{"formula": "Ga2NiSr", "sg": "Cmcm", "xc": "r²SCAN", "unscreened plasma frequency [eV]": 4.35, "rms band velocity at the Fermi level [×10⁵ m/s]": 5.46, "product of electrical resistivity ρ and carrier mean free path λ [×10⁻¹⁶ Ω m²]": 15.1, "min. plasma freq. [eV]": 3.37, "largest principal plasma frequency [eV]": 4.89, "ρ0λ along the best axis [×10⁻¹⁶ Ω m²]": 12.7}
{"formula": "Ta4GeB2As", "sg": "P-6m2", "xc": "r²SCAN", "ε2 at 0.5 eV excluding the intraband (Drude) term": 28, "ε2 at 0.75 eV excluding the intraband (Drude) term": 27, "ε2 at 1 eV excluding the intraband (Drude) term": 29, "ε2 at 1.25 eV excluding the intraband (Drude) term": 32, "ε2 at 1.5 eV excluding the intraband (Drude) term": 24, "ε2 at 2 eV excluding the intraband (Drude) term": 19}
{"formula": "ZrGeSe3S", "sg": "Cmc21", "case": "at 300 K", "xc": "r2SCAN+rVV10", "intragrain lattice thermal conductivity along a for a grain size of 100 nm [W/mK]": 10, "intragrain lattice thermal conductivity along b for a grain size of 100 nm [W/mK]": 0.57, "c-axis κph within one 100 nm crystallite [W/mK]": 2.3}
{"formula": "SrTi(BO3)2", "sg": "R-3", "xc": "r²SCAN", "ε∞": 3.72, "ionic permittivity": 10.9, "refractive index n": 1.93, "linear birefringence": 0.229, "below-gap reflectance": 0.101, "αel [Å³ per formula unit]": 12.8}
{"formula": "AlAs/Al0.25Ga0.75As0.875P0.125 heterojunction on a (001) GaAs substrate", "xc": "HSE06 + spin-orbit coupling", "ΔEc (Al0.25Ga0.75As0.875P0.125 relative to AlAs) [eV]": 0.143, "ΔEv (AlAs relative to Al0.25Ga0.75As0.875P0.125) [eV]": -0.398, "calculated band gap of AlAs [eV]": 1.971, "calculated band gap of Al0.25Ga0.75As0.875P0.125 [eV]": 1.717}
{"formula": "BaSrTi2O6 (100) [perovskite (110)]/PtO2 (100) stack", "xc": "r2SCAN+rVV10", "interfacial work of separation [J/m²]": 2.50, "shortest distance across the interface [Å]": 1.98}
{"formula": "ZnBa2S3", "sg": "Pnma", "case": "n-type carriers", "xc": "r2SCAN + spin-orbit coupling", "600 K Seebeck coefficient when doped to 1e+18 carriers per cubic centimeter [uV/K]": -536, "600 K Seebeck coefficient when doped to 1e+19 carriers per cubic centimeter [uV/K]": -339, "600 K Seebeck coefficient when doped to 1e+20 carriers per cubic centimeter [uV/K]": -158, "600 K Seebeck coefficient when doped to 1e+21 carriers per cubic centimeter [uV/K]": -52}
{"formula": "CsMnGa2(PO4)3·2H2O", "sg": "C2/c", "xc": "r2SCAN+U", "highest lattice vibrational frequency [cm^-1]": 3585, "maximum ωLO(Γ) [cm^-1]": 3585, "phonon band centre [cm^-1]": 656, "Debye temperature from the mean phonon frequency [K]": 1259, "largest phonon DOS gap [cm^-1]": 1843, "E_ZPE [meV/atom]": 122.1}
{"formula": "K2CdO10Se2", "sg": "P-1", "xc": "r²SCAN", "effective valence band density of states (300 K) [cm⁻³]": 3e+20, "ΔE to next VB (same spin) [eV]": 0.14, "E_VBM − E_VBM(opposite spin) [eV]": 0.02}
{"formula": "hexagonal boron nitride", "case": "calcium incorporated on the boron sublattice, in the growth that favours it most", "xc": "r2SCAN+rVV10 with HSE06 band edges", "defect formation energy E^f for a mid-gap Fermi level [eV]": 5.26}
{"formula": "HoNaSe2", "sg": "R-3m", "xc": "r2SCAN+rVV10 and r2SCAN", "mean longitudinal optical phonon energy [meV]": 27}
{"formula": "NaAg2PS4", "sg": "I-42m", "xc": "r²SCAN", "nearest-neighbour P–S distance [Å]": 2.06, "nearest-neighbour Ag–S distance [Å]": 2.54, "nearest-neighbour Na–S distance [Å]": 2.87}
{"formula": "Ta2Mn3Sn", "sg": "P63/mmc", "xc": "r2SCAN + spin-orbit coupling", "local orbital moment on Ta for spin quantisation along the c axis [Bohr magnetons]": -0.012, "local orbital moment on Mn for spin quantisation along the c axis [Bohr magnetons]": -0.003}
{"formula": "MnAu2In", "sg": "Pmmm", "xc": "HISS", "average DOS within approximately ±0.4 eV of the Fermi level [states/eV per atom]": 0.266, "largest on-site spin moment [Bohr magnetons]": 4.557}
{"formula": "PdO2F5", "sg": "P1", "xc": "r2SCAN+rVV10", "average DOS within approximately ±0.2 eV of the Fermi level [states/eV per atom]": 0.673}
{"formula": "Nb2Mg2IBr7", "sg": "Cm", "xc": "r²SCAN", "remark": "doubtful: it includes the strain energy of another functional's geometry", "formation energy [eV/atom]": -1.2}